Crystal, Symmetry, Method, Unit cell volume (hexagonal axes) [Å³], Number of atoms in the cell
Sc2O3, No. 148, rigid-ion Morse (force field), 371.1, 30